Computed values

Formula & Symmetry & Case & Method & Result \\
\hline
CaMn3O(PO4)3 & P21/m & at 300 K & r2SCAN+U & median free path (heat carriers) 3.1 nm; median speed (heat carriers) 2.6 km/s; median lifetime (heat carriers) 1.4 ps \\
Fr$_2$HgPoS & No. 11 & - & r2SCAN+rVV10 & electrons per atom (filled shells, Hg 5d) 9.9; band centre from the valence band top (filled shells, Hg 5d) -6.66 eV; electrons per atom (filled shells, Po 6p) 4.9; band centre from the valence band top (filled shells, Po 6p) -1.31 eV; electrons per atom (filled shells, S 3p) 5.2; band centre from the valence band top (filled shells, S 3p) -1.11 eV \\